Task: estimate the PBEsol result for LiPd2Ag2 (P63/mmc).
Answer: unit cell volume 149.7 Å³ and number of formula units Z 2